Calculated properties

formula	symmetry	method	remark	result
Li3BO3	R3m, rhombohedral	PBE0	-	cell volume V (hexagonal axes, Z = 3) 184.0 Å³
MnFe2ZnN	P4/mmm, tetragonal	HSE06	-	cell volume V 59.45 Å³; number of atoms in the cell 5
SrPtGa	P-6m2, hexagonal	PET-OMAD-S (machine-learned potential)	-	cell volume V (3 atoms) 70.87 Å³
Sc2Co2In	P4/mbm, tetragonal	r2SCAN	-	cell volume V 173.8 Å³; number of formula units Z 2
La2ScGaO6	P4/mmm, tetragonal	PBEsol	-	cell volume V 123.1 Å³; number of atoms in the cell 10
CdGeTeO6	P-31m	rev-vdW-DF2	-	cell volume V 229.8 Å³; number of atoms in the cell 18
Mg3WN4	Pnma, orthorhombic	r2SCAN	-	cell volume V (32 atoms) 420.5 Å³
InAl2BO6	Pnma, orthorhombic	r2SCAN	-	cell volume V 373.2 Å³; number of formula units Z 4
LaMnSiF	P4/mmm, tetragonal	r2SCAN	-	cell volume V (16 atoms) 290.1 Å³
SrCa4MgSe6	C2/m, monoclinic	PBEsol	-	cell volume V 606.5 Å³; number of formula units Z 2; volume per atom 25.27 Å³
TiO2(CO2)	P-1, triclinic	r2SCAN+rVV10	-	cell volume V 958.3 Å³; number of formula units Z 12; volume per atom 13.31 Å³
IrPt	R-3m, rhombohedral	MACE-MPA-0 (machine-learned potential)	-	cell volume V (hexagonal axes, Z = 3) 89.51 Å³
FeNiC2O6	R-3	PBE	not the ground state	cell volume V (hexagonal axes, Z = 3) 287.0 Å³; volume per atom 9.568 Å³
CaYAlO4	I4mm, tetragonal	PBE	-	cell volume V 160.2 Å³; number of atoms in the cell 14
Sc5Pt4Zn	P4/mmm, tetragonal	r2SCAN	-	cell volume V 178.1 Å³; number of atoms in the cell 10; volume per atom 17.81 Å³
SrMgAl3	I-4m2, tetragonal	revTPSS	-	cell volume V (Z = 2) 232.2 Å³
ScPt6In	P4/mmm	PET-OMAD-S (machine-learned potential)	-	cell volume V 125.1 Å³; number of formula units Z 1; volume per atom 15.64 Å³
In2Ga2AsP2Sb	P2, monoclinic	MACE-MPA-0 (machine-learned potential)	-	cell volume V 212.6 Å³; number of formula units Z 1
tetragonal BiOBr	P4/nmm	r2SCAN+rVV10	-	cell volume V 125.3 Å³; number of atoms in the cell 6
CdGePAs	R3m, rhombohedral	r2SCAN	-	cell volume V (hexagonal axes) 294.6 Å³; number of atoms in the cell 12; volume per atom 24.55 Å³
PbGe3	P3m1, trigonal	PBEsol	-	cell volume V 216.0 Å³; number of atoms in the cell 8
InGa2AlSb4	C2/m, monoclinic	MACE-MPA-0 (machine-learned potential)	-	cell volume V 404.9 Å³; number of formula units Z 2
Cd5HgSTe5	Cm, monoclinic	PBE	-	cell volume V 840.9 Å³; number of atoms in the cell 24
YZnGe	P-6m2, hexagonal	r2SCAN	-	cell volume V 60.81 Å³; number of atoms in the cell 3; volume per atom 20.27 Å³
Pb2CaNSb	P4/mmm	r2SCAN	-	cell volume V (Z = 1) 124.1 Å³
Ni3Zn3Ge4	Im-3m, cubic	r2SCAN	-	cell volume V 583.6 Å³; number of atoms in the cell 40; volume per atom 14.59 Å³
Ge7Si	R3m	r2SCAN+SOC	-	cell volume V (hexagonal axes, 24 atoms) 538.4 Å³
BaY2Ag3	P4/mmm	r2SCAN	-	cell volume V 159.8 Å³; number of formula units Z 1
TaNb2W2Mo	Cmmm, orthorhombic	SG4	-	cell volume V (12 atoms) 197.2 Å³
Ti6CuRhPt4	Cmmm, orthorhombic	PET-OMAD-S (machine-learned potential)	-	cell volume V 352.2 Å³; number of formula units Z 2
NaVF3	Imma, orthorhombic	N12	-	cell volume V (20 atoms) 242.8 Å³
Zr3Nb2Ge3B	Cmcm, orthorhombic	r2SCAN	-	cell volume V 607.0 Å³; number of atoms in the cell 36